Simulation summary

orthorhombic La2Zn2O5 (space group Pnma, #62) by DFT (r2SCAN) → field gradient Vzz (La) 16.0 ×10²¹ V/m², field gradient's asymmetry (La) 0.37, quadrupole coupling size (La) 79.6 MHz, highest NQR line (La) 16.8 MHz
Mg2TiPd9 (space group P4/mmm) by DFT (r2SCAN) → field gradient Vzz (Mg) 0.18 ×10²¹ V/m², field gradient's asymmetry (Mg) 0.00, quadrupole coupling size (Mg) 0.852 MHz, highest NQR line (Mg) 0.256 MHz, field gradient Vzz (Ti) -0.35 ×10²¹ V/m², field gradient's asymmetry (Ti) 0.00
Eu2Ti2O7 (space group Fd-3m) by DFT (r2SCAN) → field gradient Vzz (Ti) 3.60 ×10²¹ V/m², field gradient's asymmetry (Ti) 0.00, quadrupole coupling size (Ti) 21.5 MHz, highest NQR line (Ti) 4.61 MHz
orthorhombic Sc2Pt4InSi (space group Amm2, #38) by DFT (r2SCAN) → field gradient Vzz (In) 11.3 ×10²¹ V/m², field gradient's asymmetry (In) 0.60, quadrupole coupling size (In) 211 MHz, highest NQR line (In) 34.2 MHz, field gradient Vzz (Si) -1.88 ×10²¹ V/m², field gradient's asymmetry (Si) 0.93